crystal; symmetry; method; result
HfTi₂PtAu₂Al₃; Amm2, #38; SevenNet-0 (machine-learned potential); volume of the conventional unit cell (18 atoms) 312.4 Å³
Ti₄AuSiC₂; P-6m2, #187; PET-MAD-S 1.6 (machine-learned potential); "cell volume 106.6 Å³; number of atoms in the cell 8"
Ba₂LaTaO₆; C2/m, #12; SevenNet-l3i5+D3(BJ) (machine-learned potential); "cell volume 325.6 Å³; number of formula units Z 2; volume per atom 16.28 Å³"
Ta3Nb4Rh; P4/mmm; PBEsol; conventional cell volume (8 atoms) 136.5 Å³
MgCdZnTe3; P3m1; r²SCAN; unit-cell volume (6 atoms) 194.9 Å³
SnGeSeTe; Cm; MACE-MPA-0 (machine-learned potential); volume of the conventional unit cell (8 atoms) 229.0 Å³
Sc₂SbBi; P6₃/mmc, #194; PBEsol; "conventional cell volume 204.4 Å³; number of atoms in the cell 8"
Rb₂Te; I4/mmm, #139; PBE; cell volume V (6 atoms) 265.7 Å³
Zn₃TeSe₂; Cc, #9; r²SCAN; "cell volume V 590.6 Å³; number of atoms in the cell 24"
TiVCo₂P₂; P-4m2, #115; PET-OMat-S (machine-learned potential); "unit-cell volume 78.85 Å³; number of atoms in the cell 6"
Ga₄P₃As; I-42m, #121; PET-OMat-S (machine-learned potential); unit-cell volume (16 atoms) 344.8 Å³
LaTiO2S; P4/mmm; PET-OMAD-S (machine-learned potential); "cell volume 75.22 Å³; number of atoms in the cell 5; volume per atom 15.04 Å³"
ZrSc₇Sb₄; I-42m, #121; PBEsol; "unit cell volume (Z = 2) 538.0 Å³; volume per atom 22.42 Å³"
Rb₃BiAs₆Se₁₂; P-3, #147; PBEsol; "cell volume V (22 atoms) 650.0 Å³; volume per atom 29.55 Å³"
WCu₄; I4/m, #87; r2SCAN+SOC; "unit cell volume 124.0 Å³; number of atoms in the cell 10"
Rh5Co; P-3m1; SevenNet-l3i5 (machine-learned potential); "unit-cell volume 82.81 Å³; number of formula units Z 1"
AgGa(SeO₄)₂; C2/m, #12; HSE06; "conventional cell volume 341.3 Å³; number of formula units Z 2; volume per atom 14.22 Å³"
CrW₃Si₈; C222, #21; r²SCAN; "cell volume V 311.1 Å³; number of atoms in the cell 24"
Rh₈CoNi; P2/m, #10; PET-OMat-S (machine-learned potential); "unit cell volume 135.2 Å³; number of atoms in the cell 10"
FeB-type MnB; Pnma, #62; LDA; "cell volume 62.40 Å³; number of formula units Z 4"
GeHfO₄; Cmmm, #65; r²SCAN; "unit cell volume 131.4 Å³; number of atoms in the cell 12; volume per atom 10.95 Å³"
Pb2MnPuO6; C2/m; r2SCAN+U; cell volume (Z = 2) 285.6 Å³
Pb₂SnSeTe₂; Imm2, #44; LDA; "cell volume V 358.3 Å³; number of formula units Z 2; volume per atom 29.85 Å³"
BiNbHTe; R3m, #160; r²SCAN; unit cell volume (hexagonal axes, Z = 3) 259.1 Å³